formula; symmetry; functional; remark; result
AgCl2Cu; P-4m2; GFN1-xTB (tight binding); doubtful: it relaxed to a cell whose proportions differ from the given one's by over 8%; "unit cell volume 95.25 Å³; number of formula units Z 1"
Ag2FeMg; Pmma; DFT-r2SCAN; -; volume of the unit cell (48 atoms) 779.5 Å³
layered hexagonal MgMoN2; -; DFT-r2SCAN; -; "conventional cell volume 77.19 Å³; number of atoms in the cell 8"
LaCuAl5; P4/mmm; r2SCAN+SOC; -; "conventional cell volume 134.0 Å³; number of formula units Z 1"
Ga3AlN4; R-3m; MACE-MPA-0 (machine-learned potential); -; "volume of the conventional unit cell (hexagonal axes) 225.0 Å³; number of formula units Z 3"
In4O12ScY3; R3; SevenNet-0 (machine-learned potential); -; unit cell volume (hexagonal axes, Z = 3) 826.3 Å³
Al3InPt4Y2; P-4m2; DFT-r2SCAN; -; "unit cell volume 189.2 Å³; number of atoms in the cell 10"
Co2Fe9Pt; P4/mmm; EAM (force field); -; cell volume V (12 atoms) 138.1 Å³